First-principles data

[r2SCAN+U] CsMnF₄·2H₂O (space group C2/c): K0 = 22 GPa
[r²SCAN] NiPd (space group C2/m): K0 = 189 GPa
[r2SCAN+rVV10] Ba6Se5S (space group C2/m): K0 = 42 GPa
[r²SCAN] VPd₃Pt₃ (space group P6₃/m): K0 = 233 GPa
[r2SCAN+rVV10] C7H9N2NaO6 (space group P-1): K0 = 24 GPa
[r2SCAN+rVV10] C₅H₁₀ErNO₈ (space group P2₁): K0 = 43 GPa
[r²SCAN] Y₃AgAl₂ (space group P4/mmm): K0 = 67 GPa
[PET-MAD-S 1.6 (machine-learned potential)] Au₂ZnSiS₄ (space group Pc): K0 = 34 GPa